Calculated properties

According to VASP (PBE, half hole), the H–Si–CH2–Si–OH surface dimer under +0.5% strain has a shift in 2p binding energy of the Si atom on the right of 1.13 eV.
At the VASP (PBE, initial state) level, the +1% strained F-Si-NH-Si-Cl dimer structure shows a shift in 2p binding energy of the Si atom on the right of 0.77 eV.
At the r2SCAN ΔSCF with a full core hole level, the F–Si(O)–S–Si–CCH dimer under +1% strain shows a shift in 2p binding energy of the Si atom on the right of 1.09 eV.